crystal	space group	theory	direct-transition absorption onset at α = 1 × 10⁴ cm⁻¹ [eV]	calculated optical absorption onset relative to E_g [eV]	direct-transition absorption onset at α = 10 × 10⁴ cm⁻¹ [eV]	direct-transition absorption coefficient α(589 nm) [per μm]	ideal solar cell efficiency η (thickness L = 0.5 μm, direct absorption) [%]
K2AlBr5	I4mm	r²SCAN+rVV10 shifted to the HSE06 gap	4.74	0.26	5.77	0.00	0.0